Calculated properties

At the r²SCAN+U level, FeO₆Se₂ (space group P2₁/c) shows a Js of 0.35 T. At the r²SCAN+U level, GaMn₂O₆Zn (space group P1) shows a Js of 0.83 T. According to r²SCAN+U+rVV10, CrF₆H₈N₂ (space group P3̄m1) has a Js of 0.17 T. At the r²SCAN level, Ni₂Te₂Y₇ (space group Imm2) shows a Js of 0.036 T and a spin polarisation at the Fermi level of 18 %. According to r²SCAN+rVV10, AgPu₂RbSe₄ (space group Cmcm) has a Js of 0.51 T. According to r²SCAN, AlMoV₂ (space group Ama2) has a Js of 0.20 T and a spin polarisation at the Fermi level of -44 %. At the r²SCAN+rVV10 level, La3ScSb2 (space group Immm) shows a Js of 0.19 T and a spin polarisation at the Fermi level of -9 %. At the r²SCAN+U+rVV10 level, Br₇STi₃ (space group P3m1) shows a Js of 0.12 T. According to r²SCAN+U, InO₉W₃ (space group P6mm) has a Js of 0.023 T and a spin polarisation at the Fermi level of 8 %. At the r²SCAN level, O₄PdRh (space group P2₁/c) shows a Js of 0.19 T and a spin polarisation at the Fermi level of -99 %. At the r²SCAN level, Cu₂NiRh (space group C2/m) shows a Js of 0.20 T and a spin polarisation at the Fermi level of -46 %. At the r²SCAN level, HfNi₁₅Zn₄ (space group P4/mmm) shows a Js of 0.30 T and a spin polarisation at the Fermi level of -64 %.